K2AgCl (Cmcm) / DFT (PBEsol) / ρ: 2.778 g/cm3 / nearest-neighbor distance averaged over all atoms: 2.995 angstrom / unit-cell parameter a: 4.502 angstrom / b: 25.55 angstrom / cell parameter along the c axis: 4.604 angstrom / K-site bond distance averaged over the first neighbor shell: 3.288 angstrom
ZnH2CdO2Cl2 (P3m1) / BEEF-vdW / conduction-band effective mass: 0.36 m_e
Cd4Te2SeS (I-42m) / r2SCAN + SOC (remark: The undoped crystal's own electrons and holes change the coefficient by 10 μV/K or more up to 10¹⁸ per cm³ at 900 K, and the second set's often at heavier doping and lower temperature too. Those values hang on the gap, and on giving electrons and holes the same relaxation time. r2SCAN usually makes a gap too narrow. HSE06 gives these bands a gap of 1.16 eV) / relaxation-time-normalized electrical conductivity of the undoped crystal parallel to the a axis at 600 K: 0.0015 ×10¹⁸ per Ω m s / relaxation-time-normalized electrical conductivity of the undoped crystal parallel to the a axis at 900 K: 0.035 ×10¹⁸ per Ω m s / intrinsic c-axis conductivity per unit relaxation time (σc/τ) at T = 600 K: 0.0014 ×10¹⁸ per Ω m s / intrinsic c-axis conductivity per unit relaxation time (σc/τ) at T = 900 K: 0.035 ×10¹⁸ per Ω m s
MgLa3Ru (Pm-3m), -0.5% biaxial strain in the (001) plane / MS1 / density of electronic states g(E) within roughly 0.2 eV on either side of the Fermi level: 0.910 states/eV per atom / strain energy: 0.237 meV/atom / mean biaxial stress (tension positive): -0.448 GPa
CoTaTe4 (Pmn21) / r2SCAN+rVV10 / Co 3d projected DOS at the Fermi level (states/eV per Co atom): 0.059 / Ta 5d projected DOS at the Fermi level (states/eV per Ta atom): 0.33 / Te 5s projected DOS at the Fermi level (states/eV per Te atom): 0.003 / Te 5p projected DOS at the Fermi level (states/eV per Te atom): 0.10
Rb2Tl2GeO4 (P21/m) / r2SCAN+rVV10 shifted to the HSE06 gap / calculated absorption onset energy minus bandgap: 0.29 eV / optical absorption edge at 10 μm⁻¹ (direct transitions only): 3.07 eV / direct absorption coefficient at 589 nm: 0.00 per μm / ideal solar cell efficiency η (thickness L = 0.5 μm, direct absorption): 8.1 %
Rb4Cu2BiSb (Amm2) / r2SCAN+rVV10 / electron density-of-states effective mass: 0.28 m_e / effective density of states at the conduction band edge at 300 K: 3.6e+18 per cm³ / energy difference between the first and second conduction bands: 0.26 eV / effective hole mass: 1.3 m_e / hole DOS mass mdh: 3.5 m_e / effective valence band density of states (300 K): 1.6e+20 per cm³
YMo5 (P4/mmm) / DFT (PBEsol) / basal-plane ρe-ph at 300 K: 11.41 μΩ cm / phonon resistivity ρph parallel to c at T = 300 K: 27.25 μΩ cm / dimensionless electron–phonon coupling λel-ph: 0.424 / mean free path of electrons at 300 K: 7.024 nm
HfCoNiAl (F-43m) / r2SCAN meta-GGA / volume per atom: 13.9 Å³ per atom
Ag2MgSnS4 (P-42m), vacant S site / r2SCAN with HSE06 band edges / (2+/0) charge transition level above the VBM: 0.44 eV / (2+/0) charge transition level below the CBM: 1.15 eV
Y4BiP2Se (P2/m) / HSE06 hybrid DFT / calculated bandgap energy: 0.00 eV
Sr(IO3)2 (P-1) / r2SCAN shifted to the HSE06 gap / optical absorption edge at 1 μm⁻¹ (direct transitions only): 5.14 eV / calculated absorption onset energy minus bandgap: 0.14 eV / optical absorption edge at 10 μm⁻¹ (direct transitions only): 5.31 eV / direct absorption coefficient at 589 nm: 0.00 per μm / ideal solar cell efficiency η (thickness L = 0.5 μm, direct absorption): 0.0 %